First-principles data

With r2SCAN, we obtain for HfFeAl5 (P4/mmm) a cell volume (7 atoms) of 111.9 Å³.
Calculations on Mn3RhH (P-4m2) with r2SCAN yield a cell volume V of 58.40 Å³ and a number of atoms in the cell of 5.
Calculations on Ta5W (C2/m) with PBEsol yield a volume of the unit cell of 207.5 Å³ and a number of atoms in the cell of 12.
Calculations on AgAlMo2O8 (P2) with MACE-MPA-0 (machine-learned potential) yield a unit-cell volume (Z = 1) of 140.8 Å³.
With r2SCAN, we obtain for Ti3NbN4 (Pm-3m) a unit-cell volume of 78.72 Å³ and a number of atoms in the cell of 8.
Calculations on LiBa2AgSb2 (P-6m2) with PET-MAD-S 1.6 (machine-learned potential) yield a unit cell volume (6 atoms) of 190.8 Å³.
With PET-OMat-S (machine-learned potential), we obtain for Hf2CrN3 (Immm) a unit cell volume (12 atoms) of 130.7 Å³.
Calculations on Sc3Ag2Zn2 (C2/m) with r2SCAN yield a unit-cell volume (14 atoms) of 267.0 Å³.
With r2SCAN, we obtain for V2Mn3Co (R-3m) a unit cell volume (hexagonal axes) of 206.0 Å³, a number of formula units Z of 3 and a volume per atom of 11.44 Å³.
With r2SCAN, we obtain for Cr2Ni6Ru (C2/m) a volume of the conventional unit cell (Z = 2) of 204.7 Å³.
With SevenNet-0 (machine-learned potential), we obtain for Ir2Co3Ni (C2/m) a unit-cell volume of 145.9 Å³ and a number of atoms in the cell of 12.
Calculations on KBiO2 (R-3m) with PBE yield a unit cell volume (hexagonal axes) of 215.0 Å³, a number of atoms in the cell of 12 and a volume per atom of 17.91 Å³.
With PBEsol, we obtain for Cs2Rb6Te3Se (Fmm2) a cell volume V of 2377 Å³ and a number of formula units Z of 4.
With r2SCAN+rVV10, we obtain for MgZn4O5 (I-4m2) a unit cell volume of 234.0 Å³ and a number of formula units Z of 2.
Calculations on SiGe (R3) with GAM yield a unit cell volume (hexagonal axes) of 487.7 Å³ and a number of formula units Z of 12.
Calculations on BaAg2Zn2 (Fmmm) with HSE06 yield a unit-cell volume (20 atoms) of 481.8 Å³.
Calculations on Zr3TaTe8 (P2/m) with PBE+D3(BJ) yield a unit cell volume of 326.8 Å³ and a number of atoms in the cell of 12.
With SevenNet-0 (machine-learned potential), we obtain for In2AlGaSe4 (P1) a volume of the conventional unit cell of 232.1 Å³ and a number of formula units Z of 1.
With r2SCAN+D3(BJ), we obtain for MoSeS (C2/m) a unit cell volume of 461.8 Å³ and a number of atoms in the cell of 24.
Calculations on Y2UO6 (P-3m1) with r2SCAN yield a unit cell volume (9 atoms) of 115.0 Å³.
With PBEsol, we obtain for ferroelectric lithium tantalate (R3c) a unit cell volume (hexagonal axes, 30 atoms) of 314.9 Å³.
With PBEsol, we obtain for Hf2SiN (P63/mmc) a cell volume V of 116.0 Å³, a number of formula units Z of 2 and a volume per atom of 14.50 Å³.
With r2SCAN, we obtain for body-centered cubic germanium (Im-3m) a unit cell volume of 37.47 Å³, a number of atoms in the cell of 2 and a volume per atom of 18.73 Å³.
With r2SCAN, we obtain for YScPd2 (P4/mmm) a unit-cell volume (Z = 1) of 78.44 Å³ and a volume per atom of 19.61 Å³.